MgRh2B2 (I4/mmm, tetragonal) by r2SCAN => convex hull distance ΔE_hull 1 meV per atom, atomisation energy per atom 5.49 eV/atom, DOS at EF 0.13 per eV per atom, band value of the electronic specific heat coefficient 1.55 mJ/(mol K²), density ρ 7.21 g/cm3
ThNiSnH2 (P63/mmc, hexagonal) by r2SCAN => convex hull distance ΔE_hull 0.0 meV per atom, atomisation energy per atom 4.30 eV/atom, DOS at EF 0.09 per eV per atom, band value of the electronic specific heat coefficient 1.10 mJ/(mol K²), density ρ 9.74 g/cm3, spin-orbit-corrected formation energy per atom -0.589 eV/atom
Sr2RuNiSi2 (P-4m2, tetragonal) by PBEsol+DMFT => Sommerfeld parameter γ 7.380 mJ/(mol K²)
NdMgGa (P-62m, hexagonal) by r2SCAN => convex hull distance ΔE_hull 0.0 meV per atom, DOS at EF 0.11 per eV per atom, band value of the electronic specific heat coefficient 0.81 mJ/(mol K²), density ρ 5.45 g/cm3